Zn3Be2S5 (No. 4)
functional: HSE06 hybrid DFT
volume of the unit cell: 349.4 Å³
number of atoms in the cell: 20

Y3MgSn2 (No. 123)
functional: r2SCAN meta-GGA
volume of the unit cell (12 atoms): 328.7 Å³

Cd3SeTe2 (No. 156)
functional: PBEsol+D3
volume of the unit cell: 188.1 Å³
number of atoms in the cell: 6

Fe6ZnSi (P4/mmm)
functional: HSE06 hybrid DFT
volume of the unit cell (Z = 1): 99.20 Å³

CeCu4Ag (F-43m)
functional: r2SCAN meta-GGA
volume of the unit cell: 370.3 Å³
number of atoms in the cell: 24

LaNiAs (No. 194)
functional: SevenNet-l3i5 (machine-learned potential)
volume of the unit cell (6 atoms): 124.6 Å³

LuAu4 (I4/m)
functional: DFT (PBE)
volume of the unit cell (Z = 2): 190.3 Å³

EuSn2 (No. 164)
functional: DFT (PBEsol)
volume of the unit cell: 87.91 Å³
number of formula units Z: 1

In2GaAlN4 (P3m1)
functional: DFT (PBEsol)
volume of the unit cell: 105.2 Å³
number of formula units Z: 1
volume per atom: 13.15 Å³

ZnGePAs (No. 9)
functional: PET-OMat-S (machine-learned potential)
volume of the unit cell (16 atoms): 351.0 Å³

EuBi3O4Cl3 (No. 107)
functional: r2SCAN+rVV10
volume of the unit cell: 408.5 Å³
number of formula units Z: 2
volume per atom: 18.57 Å³

ScRuNi2O6 (No. 146)
functional: DFT (PBEsol)
remark: not the ground state; doubtful
volume of the unit cell (hexagonal axes): 302.8 Å³
number of formula units Z: 3
volume per atom: 10.09 Å³

Fe3NiP4 (Pm)
functional: DFT-LDA
volume of the unit cell: 87.43 Å³
number of atoms in the cell: 8

LaGdPt2Bi2 (P-4m2)
functional: SevenNet-0+D3(BJ) (machine-learned potential)
volume of the unit cell (Z = 1): 156.5 Å³

Co4Hf4Ge7 (I4/mmm)
functional: PET-OMat-S (machine-learned potential)
volume of the unit cell (60 atoms): 905.3 Å³

In2Te5 (Cc)
functional: HSE06+D3
volume of the unit cell (Z = 4): 915.0 Å³

KBC (P63/mmc)
functional: DFT (PBEsol)
volume of the unit cell: 67.84 Å³
number of atoms in the cell: 6

CuCrF6 (P21/c)
functional: r2SCAN+U
volume of the unit cell: 182.4 Å³
number of atoms in the cell: 16

TiSn2Pt2Se10 (No. 156)
functional: r2SCAN+rVV10
volume of the unit cell (15 atoms): 352.3 Å³

LuNiIn2 (Cmcm)
functional: HSE06 hybrid DFT
volume of the unit cell (16 atoms): 321.1 Å³

zinc-blende mercury telluride
functional: DFT (PBEsol)
volume of the unit cell: 276.8 Å³
number of atoms in the cell: 8

MgPd4In3 (No. 139)
functional: r2SCAN meta-GGA
volume of the unit cell: 272.6 Å³
number of atoms in the cell: 16

alpha-Zr (P63/mmc)
functional: WC
volume of the unit cell (2 atoms): 45.07 Å³
volume per atom: 22.53 Å³

Nb2AlMo (No. 225)
functional: r2SCAN meta-GGA
volume of the unit cell (Z = 4): 268.3 Å³

K2InBiI6 (No. 225)
functional: DFT (PBEsol)
volume of the unit cell (Z = 4): 1874 Å³
volume per atom: 46.85 Å³

Ti3GeO8 (No. 115)
functional: DFT (PBEsol)
volume of the unit cell: 280.3 Å³
number of atoms in the cell: 12
volume per atom: 23.36 Å³

KClO3 (P-4m2)
functional: r2SCAN meta-GGA
volume of the unit cell (20 atoms): 357.6 Å³

PdSe (palladium(II) selenide) (No. 194)
functional: DFT (PBEsol)
volume of the unit cell (4 atoms): 71.35 Å³

ilmenite-type zinc metasilicate
functional: r2SCAN meta-GGA
volume of the unit cell (hexagonal axes, Z = 6): 270.5 Å³

wurtz-stannite Cu2MgSiS4
functional: HSE06 hybrid DFT
volume of the unit cell: 303.7 Å³
number of formula units Z: 2

Li3La (No. 225)
functional: WC
volume of the unit cell: 410.9 Å³
number of formula units Z: 4
volume per atom: 25.68 Å³

VPtSi (No. 216)
functional: DFT (PBEsol)
volume of the unit cell: 192.1 Å³
number of atoms in the cell: 12